Calculated properties

Task: estimate the r2SCAN+rVV10 result for P4O7Se (111) [P21/c, No. 14].
Answer: specific surface energy 0.1 J/m^2

Q: What does r2SCAN + spin-orbit coupling give for KAlS2O8 [C2/m, No. 12]?
A: The electronic band gap at the r2SCAN+SOC level is 6.67 eV.

Q: What does r²SCAN give for Na2Ba4Ru2O11 [Amm2]?
A: The electron effective mass along the c axis is 7.1 m_e, the me* along b is 7.3 m_e and the effective electron mass in the a direction is 18 m_e.

Q: What does r²SCAN give for RhZrSi [Pnma, No. 62]?
A: The electric field gradient Vzz at Si is 0.54 ×10²¹ V/m² and the ηQ(Si) is 0.50.

Q: What does r²SCAN give for Cu3RuMg4 [P4/mmm, No. 123]?
A: The calculated density is 5.345 g/cm³, the ⟨dNN⟩ is 2.689 Å, the cell parameter a is 3.135 Å, the lattice constant c is 12.29 Å and the mean first-shell distance ⟨R⟩ for the Cu site is 2.842 Å.

Q: What does r2SCAN+U give for Mn2BiLaO6 [Pmc21, No. 26]?
A: The band gap pressure coefficient is -60.2 meV/GPa, the calculated band-gap deformation potential dE_g/d ln V is 8.36 eV, the calculated hydrostatic deformation potential of the lowest direct gap (dE/d ln V) is 7.79 eV, the logarithmic derivative of the magnetic moment with respect to volume is 0.16 and the modulus of hydrostatic compression is 139 GPa.

Q: What does r²SCAN give for PdNiY6 [Pmc21, No. 26]?
A: The number of 4d electrons per yttrium atom in filled states is 2.0, the DOS-weighted average of E − EF over occupied Y 4d states is -1.28 eV, the number of 3d electrons per nickel atom in filled states is 8.9, the DOS-weighted average of E − EF over occupied Ni 3d states is -2.02 eV, the number of 4d electrons per palladium atom in filled states is 9.2 and the DOS-weighted average of E − EF over occupied Pd 4d states is -3.73 eV.

Task: estimate the r2SCAN + spin-orbit coupling result for YAsSe [Pnma] (remark: The undoped crystal's own electrons and holes change the coefficient by 10 μV/K or more up to 10¹⁹ per cm³ at 300 K, up to 10²⁰ at 600 K and up to 10²⁰ at 900 K, and the second set's often at heavier doping and lower temperature too. Those values, of which some even have their sign reversed, hang on the gap, and on giving electrons and holes the same relaxation time. r2SCAN usually makes a gap too narrow).
Answer: intrinsic S at 300 K -82 uV/K, intrinsic S at 600 K -97 uV/K and intrinsic S at 900 K -117 uV/K

Q: What does HSE06 give for C13H10ClI2N [C2/c, No. 15]?
A: The calculated minimum direct band gap is 2.32 eV, the calculated band gap with SOC is 2.07 eV and the calculated spin-orbit-corrected direct band-gap energy is 2.12 eV.

Q: What does HSE06+D3 give for V2MgSe4 [C2/c, No. 15]?
A: The average volume per atom is 20 Å3/atom.

Task: estimate the PBEsol result for CoLi2Sr2O2S2 [I4/mmm, No. 139] (uniaxial strain ε = +0.75% along [001]).
Answer: cell parameter a 3.807 Å, lattice constant c 19.21 Å, calculated density 4.105 g/cm³, ⟨dNN⟩ 2.280 Å, shortest O–neighbor distance in the first coordination shell 1.904 Å and distance from O to its farthest first-shell neighbor 1.904 Å

Q: What does r²SCAN give for Hf substituting for U in U3O8 [P-62m] (11.1% Hf)?
A: The net spin magnetisation per cell is 4 μB and the largest single-site spin moment (m_max) is 0.810 μB.

Task: estimate the r²SCAN result for Pd2Ni4V [P1, No. 1].
Answer: saturation magnetization 0.19 T and degree of spin polarisation at the Fermi energy -31 %

Task: estimate the HSE12+SOC result for C4H5BrN2O [P-1] (at 1 GPa) (remark: doubtful).
Answer: electron effective mass m* 3.06 m_e

Task: estimate the r²SCAN result for AuPtFe2 [Pmmm, No. 47].
Answer: real part of the dielectric function at 633 nm -6.3 and Im(ε) at 633 nm 23

Task: estimate the phonons alone in r2SCAN, at 300 K result for AgCaSi2 [Cmcm, No. 63].
Answer: electron λ_mfp (300 K, r2SCAN, any SOC correction applied) 14.4 nm and ρph(300 K) from r2SCAN with any SOC correction 16.31 μΩ-cm

Task: estimate the HSE06 result for a fluorine interstitial defect in monoclinic HfO2 (remark: F_i(+1) can rearrange into a lower defect; F_i can rearrange into a lower defect; shallow levels aren't counted).
Answer: most positive stable net charge 1 e

Task: estimate the r²SCAN result for AgYOS [Pcca, No. 54].
Answer: electron effective mass m* 1.50 m_e

Task: estimate the Boltzmann equation in the hybrid HSE06 result for In4CdSb4S [R3m, No. 160] (remark: k-mesh untested).
Answer: max-to-min anisotropy ratio of the phonon thermal conductivity at 300 K from HSE06 BTE calculations 1.10, smallest eigenvalue of κ_lat (HSE06, phonon BTE, T = 300 K) 3.42 W/m·K and directionally averaged HSE06 κL at 300 K 3.6 W/m·K

Task: estimate the r2SCAN+U result for MnMgBaF7 (010) [P21/c, No. 14] (F-terminated, with F (out of 3 F), 2 F (out of 3 F) and Mg beneath).
Answer: calculated electronic band gap of the surface 1.82 eV

Task: estimate the r2SCAN+U+rVV10 result for MnTlKCl4 [P21/m, No. 11].
Answer: number of 3p electrons per potassium atom in filled states 6.0, VBM-referenced center of mass of the occupied K 3p partial DOS -11.90 eV, number of 6s electrons per thallium atom in filled states 2.0, VBM-referenced center of mass of the occupied Tl 6s partial DOS -3.02 eV, number of 6p electrons per thallium atom in filled states 0.7 and number of 3d electrons per manganese atom in filled states 5.2

Task: estimate the r²SCAN result for GaScO3 [P63cm, No. 185].
Answer: shear modulus μ 92 GPa and Young modulus 239 GPa

Q: What does r2SCAN+rVV10 give for C15H12N6O3Zn [P-1, No. 2]?
A: The hull distance is 384 meV per atom, the cohesive energy of the solid is 4.95 eV atom⁻¹ and the calculated density is 1.61 g/cm³.

Task: estimate the HSE06 + spin-orbit coupling result for mobile electrons in Ag4SrSb2 [R-3m, No. 166].
Answer: thermoelectric power at 300 K and a carrier density of 1e+18 cm⁻³ -15 uV/K, thermoelectric power at 300 K and a carrier density of 1e+19 cm⁻³ -15 uV/K, thermoelectric power at 300 K and a carrier density of 1e+20 cm⁻³ -16 uV/K and thermoelectric power at 300 K and a carrier density of 1e+21 cm⁻³ -18 uV/K